At the GGA-PBE level, tetragonal GdScSb (space group #129) shows a magnetic moment of 7.01 μB per formula unit. According to r2SCAN meta-GGA, monoclinic BP3O6N2 (space group #5) has a magnetic moment of 0.00 μB per formula unit. At the PBE+U level, CoMoO3F2 (space group Cmcm) (remark: another spin order may be lower) shows a magnetic moment of 3.00 μB per formula unit. According to r2SCAN meta-GGA, rhombohedral Li9U2S8 (space group #166) (remark: the magnetic order is undecided) has a magnetic moment of 5.09 μB per formula unit. At the r2SCAN meta-GGA level, rhombohedral Ti4C3O (space group #166) shows a magnetic moment of 0.00 μB per formula unit. At the r2SCAN meta-GGA level, Eu2BN2Cl (space group R-3m) (remark: the magnetic order is undecided) shows a magnetic moment of 14.00 μB per formula unit. At the r2SCAN meta-GGA level, trigonal LiCrVF6 (space group #149) shows a magnetic moment of 6.00 μB per formula unit. At the r²SCAN+rVV10 level, triclinic Fe2Re4O16(O2)·12H2O (space group #2) shows a magnetic moment of 0.00 μB per formula unit. According to HSE06 hybrid DFT, tetragonal Fe8GaC4 (space group #87) (remark: another spin order may be lower) has a magnetic moment of 15.70 μB per formula unit. At the r2SCAN meta-GGA level, cubic Ti2MnFe (space group #225) (remark: the magnetic order is undecided) shows a magnetic moment of 1.9 μB per formula unit. According to DFT-LDA, monoclinic CdMnSe2 (space group #8) has a magnetic moment of 0.00 μB per formula unit. At the GGA-PBEsol level, CoNi5Ir (space group I4mm) (remark: another spin order may be lower) shows a magnetic moment of 4.40 μB per formula unit. According to r2SCAN meta-GGA, rhombohedral K3Na3Nb8O15(PO4)5 (space group #155) has a magnetic moment of 1.00 μB per formula unit. According to r²SCAN+D4, monoclinic HgO (space group #15) has a magnetic moment of 0.00 μB per formula unit. At the r2SCAN meta-GGA level, Co3Pd2 (space group P4/mmm) (remark: another spin order may be lower) shows a magnetic moment of 6.53 μB per formula unit. According to r2SCAN meta-GGA, orthorhombic CaBi2Se4 (space group #62) has a magnetic moment of 0.00 μB per formula unit. At the r²SCAN+U level, tetragonal Tm2CuO4 (space group #139) (remark: 4f moments left out) shows a magnetic moment of 0.00 μB per formula unit. According to GGA-PBE, SrPtCd (space group Pnma) has a magnetic moment of 0.00 μB per formula unit. According to GGA-PBEsol, hexagonal Eu2AgCuAs2 (space group #187) (remark: another spin order may be lower) has a magnetic moment of 14.00 μB per formula unit. At the r²SCAN+U level, monoclinic RbMnF5 (space group #15) shows a magnetic moment of 0.00 μB per formula unit. At the r²SCAN+U level, monoclinic CsAgCeBr5 (space group #15) shows a magnetic moment of 0.00 μB per formula unit. At the DFT-LDA level, ilmenite-type SnMnO3 (space group R-3) (remark: not the ground state) shows a magnetic moment of 5.00 μB per formula unit. According to GGA-PBEsol, trigonal Ru2Co5Ge2Si2 (space group #156) (remark: another spin order may be lower) has a magnetic moment of 2.13 μB per formula unit. At the r²SCAN+rVV10 level, trigonal BaSc2ZrTe6 (space group #149) shows a magnetic moment of 0.00 μB per formula unit. According to r2SCAN meta-GGA, CaBi (space group P63/mmc) has a magnetic moment of 0.00 μB per formula unit. At the SCAN level, rhombohedral MnAlSbS (space group #160) (remark: not the ground state) shows a magnetic moment of 5.00 μB per formula unit. According to r²SCAN+rVV10, orthorhombic CaAl2Se4 (space group #66) has a magnetic moment of 0.00 μB per formula unit. According to r²SCAN+rVV10, tetragonal Cs2Au2ICl5 (space group #107) has a magnetic moment of 0.00 μB per formula unit. According to r2SCAN meta-GGA, tetragonal La3Ta2P2N4 (space group #139) has a magnetic moment of 0.00 μB per formula unit. According to r2SCAN meta-GGA, tetragonal Ti3TaIn2 (space group #123) has a magnetic moment of 0.00 μB per formula unit. According to optB88-vdW, BaVS3 (space group P63/mmc) has a magnetic moment of 0.70 μB per formula unit. At the r2SCAN meta-GGA level, cubic VNi7 (space group #225) (remark: doubtful) shows a magnetic moment of 2.43 μB per formula unit.